First-principles data

| Compound | Space group | Functional | Result |
|---|---|---|---|
| CGeO4 | #4 | DFT-PBEsol | cell volume V (12 atoms) 122.8 Å³ |
| strontium tantalum vanadium oxide Sr4Ta3VO12 | #229 | DFT-r2SCAN | cell volume V 515.2 Å³; number of formula units Z 2 |
| Ge3SSeTe | #8 | DFT-PBEsol | cell volume V (Z = 2) 269.9 Å³ |
| lead gallium aluminum sulfide PbGaAlS4 | #125 | r2SCAN+rVV10+SOC | cell volume V 322.6 Å³; number of formula units Z 2 |
| strontium digermanide (SrGe2) | #141 | DFT-r2SCAN | cell volume V 305.8 Å³; number of atoms in the cell 12 |
| B20 AlPt | #198 | MEAM (force field) | cell volume V (Z = 4) 116.0 Å³; volume per atom 14.50 Å³ |
| AgLaOTe | #156 | DFT-r2SCAN | cell volume V 103.8 Å³; number of formula units Z 1 |
| potassium hexachlorotungstate(IV) (K2WCl6) | #225 | DFT-PBE | cell volume V (Z = 4) 996.9 Å³ |
| lutetium gallium oxide Lu3GaO6 | #146 | MACE-MPA-0+D3(BJ) (machine-learned potential) | cell volume V (hexagonal axes) 372.4 Å³; number of atoms in the cell 30; volume per atom 12.41 Å³ |
| MnP-type platinum monogermanide | #62 | DFT-r2SCAN | cell volume V 131.4 Å³; number of atoms in the cell 8 |
| Ca2O6SiTi | #14 | DFT-r2SCAN | cell volume V 202.4 Å³; number of formula units Z 2 |
| copper indium aluminum oxide Cu3In2AlO6 | #12 | AM05 | cell volume V 302.2 Å³; number of formula units Z 2 |
| perovskite potassium zinc fluoride | #221 | DFT-PBEsol | cell volume V (Z = 1) 66.28 Å³ |
| tantalum titanium carbide TaTiC2 | #123 | MACE-MPA-0 (machine-learned potential) | cell volume V 42.69 Å³; number of formula units Z 1; volume per atom 10.67 Å³ |
| NbAuPd | Cmme | DFT-r2SCAN | cell volume V 200.3 Å³; number of formula units Z 4 |
| La4O4Te3 | Amm2 | DFT-r2SCAN | cell volume V 517.4 Å³; number of atoms in the cell 22 |